r2SCAN+rVV10 gives Pnma PtSi(100) on F-43m InAs(110) (remark: this method failed a lab check: work of separation) a work of separation of 1.70 J/m².
r2SCAN+rVV10 predicts that a TaIr3(100) (Pm-3m)/SrO(100) (Fm-3m) stack (remark: this method failed a lab check: work of separation) has a work of separation of 1.42 J/m².